According to BLYP, HfAg2 (space group P4/nmm) has a unit cell volume of 123.1 Å³, a number of atoms in the cell of 6 and a volume per atom of 20.51 Å³.
According to r2SCAN meta-GGA, Nb6OsPt (space group Pm-3) has a unit cell volume (8 atoms) of 137.4 Å³ and a volume per atom of 17.18 Å³.
According to r2SCAN meta-GGA, AgCdCr4Se8 (space group F-43m) has a unit cell volume of 1241 Å³ and a number of atoms in the cell of 56.
At the r2SCAN meta-GGA level, Fr2TlIn3Cl6 (space group Amm2) (remark: doubtful: the cells may differ in a second way, such as a distortion that only some of them made, so their differences needn't come from the stated change) shows a unit cell volume of 901.2 Å³, a number of atoms in the cell of 24 and a volume per atom of 37.55 Å³.
At the r²SCAN+U level, CuNiMn2O6 (space group P1) shows a unit cell volume (Z = 1) of 95.40 Å³.
According to HSE06 hybrid DFT, SrMgPO4F (space group C2/c) has a unit cell volume of 393.2 Å³ and a number of formula units Z of 4.
According to r²SCAN+U, NaMn2O4 (space group P2/m) has a unit cell volume of 85.61 Å³, a number of formula units Z of 1 and a volume per atom of 12.23 Å³.
At the DFT (PBE) level, LiPbLaHf3O9 (space group P3m1) shows a unit cell volume of 213.3 Å³ and a number of atoms in the cell of 15.